Simulation summary

Crystal & Space group & Functional & Net magnetic moment [μB per atom] \\
\hline
LaY$_{6}$Ni$_{3}$ & No. 36 & r2SCAN meta-GGA & 0.04 \\
(NH$_{4}$)$_{3}$Ta$_{3}$Cl$_{10}$ & No. 166 & r2SCAN meta-GGA & 0.00 \\
Bi$_{2}$P$_{3}$N$_{7}$ & No. 113 & r2SCAN meta-GGA & 0.00 \\
Ti$_{6}$C$_{3}$O$_{2}$ & No. 12 & r2SCAN meta-GGA & 0.00 \\